Calculations on CuAu2PS4 (space group P1) with DFT (r2SCAN) (remark: signs depend on the cell's orientation) yield a piezoelectric stress coefficient e$_{11}$ of -0.05 C m⁻², a piezoelectric stress coefficient e$_{12}$ of -0.09 C m⁻², a piezoelectric stress coefficient e$_{13}$ of -0.20 C m⁻², a piezoelectric stress coefficient e$_{14}$ of -0.16 C m⁻², a piezoelectric stress coefficient e$_{15}$ of -0.10 C m⁻² and a piezoelectric stress coefficient e$_{16}$ of 0.20 C m⁻².

With DFT (r2SCAN), we obtain for Li2SeO4·H2O (space group P21) (remark: signs depend on the cell's orientation) a piezoelectric stress coefficient e$_{34}$ of 0.14 C m⁻² and a piezoelectric stress coefficient e$_{36}$ of 0.00 C m⁻².

With DFT (r2SCAN), we obtain for LiGaS2 (space group Pna21) (remark: signs depend on the cell's orientation) a piezoelectric stress coefficient e$_{15}$ of -0.14 C m⁻², a piezoelectric stress coefficient e$_{24}$ of -0.09 C m⁻², a piezoelectric stress coefficient e$_{31}$ of -0.12 C m⁻², a piezoelectric stress coefficient e$_{32}$ of -0.17 C m⁻² and a piezoelectric stress coefficient e$_{33}$ of 0.24 C m⁻².

With DFT (r2SCAN), we obtain for ZnGa$_2$Se$_2$S$_2$ (space group No. 1) (remark: signs depend on the cell's orientation) a piezoelectric stress coefficient e$_{11}$ of 0.04 C m⁻², a piezoelectric stress coefficient e$_{12}$ of 0.01 C m⁻², a piezoelectric stress coefficient e$_{13}$ of 0.02 C m⁻², a piezoelectric stress coefficient e$_{14}$ of -0.07 C m⁻², a piezoelectric stress coefficient e$_{15}$ of 0.02 C m⁻² and a piezoelectric stress coefficient e$_{16}$ of -0.01 C m⁻².

With DFT (r2SCAN), we obtain for Cu$_4$ZrS$_4$ (space group No. 121) (remark: signs depend on the cell's orientation) a piezoelectric stress coefficient e$_{14}$ of -0.04 C m⁻² and a piezoelectric stress coefficient e$_{36}$ of -0.15 C m⁻².

With r²SCAN+rVV10 and r²SCAN, we obtain for Mg$_2$CdZn$_2$Se$_5$ (space group No. 44) (remark: signs depend on the cell's orientation) a piezoelectric stress coefficient e$_{15}$ of -0.18 C m⁻², a piezoelectric stress coefficient e$_{24}$ of 0.19 C m⁻², a piezoelectric stress coefficient e$_{31}$ of -0.14 C m⁻², a piezoelectric stress coefficient e$_{32}$ of 0.16 C m⁻² and a piezoelectric stress coefficient e$_{33}$ of 0.00 C m⁻².

Calculations on Ag2TeSeS2 (space group Cc) with r²SCAN+rVV10 and r²SCAN (remark: signs depend on the cell's orientation) yield a piezoelectric stress coefficient e$_{31}$ of 0.56 C m⁻², a piezoelectric stress coefficient e$_{32}$ of 0.68 C m⁻², a piezoelectric stress coefficient e$_{33}$ of 0.91 C m⁻² and a piezoelectric stress coefficient e$_{35}$ of -0.14 C m⁻².

With DFT (r2SCAN), we obtain for Li4Al3Ge3O12Cl (space group P-43n) (remark: signs depend on the cell's orientation) a piezoelectric stress coefficient e$_{14}$ of 0.21 C m⁻².

Calculations on AsOF (space group No. 4) with r²SCAN+rVV10 and r²SCAN (remark: signs depend on the cell's orientation) yield a piezoelectric stress coefficient e$_{14}$ of 0.13 C m⁻², a piezoelectric stress coefficient e$_{16}$ of -0.05 C m⁻², a piezoelectric stress coefficient e$_{21}$ of -0.19 C m⁻², a piezoelectric stress coefficient e$_{22}$ of -0.47 C m⁻², a piezoelectric stress coefficient e$_{23}$ of -0.19 C m⁻² and a piezoelectric stress coefficient e$_{25}$ of 0.09 C m⁻².

Calculations on Ba$_3$Ta$_6$Si$_4$O$_{26}$ (space group No. 189) with DFT (r2SCAN) (remark: signs depend on the cell's orientation) yield a piezoelectric stress coefficient e$_{11}$ of -0.56 C m⁻².

Calculations on KSnAs (space group P63mc) with r²SCAN+rVV10 and r²SCAN (remark: signs depend on the cell's orientation) yield a piezoelectric stress coefficient e$_{15}$ of -0.18 C m⁻², a piezoelectric stress coefficient e$_{31}$ of -0.18 C m⁻² and a piezoelectric stress coefficient e$_{33}$ of -0.08 C m⁻².

With DFT (r2SCAN), we obtain for CdZnS$_2$ (space group No. 122) (remark: signs depend on the cell's orientation) a piezoelectric stress coefficient e$_{14}$ of 0.24 C m⁻² and a piezoelectric stress coefficient e$_{36}$ of 0.25 C m⁻².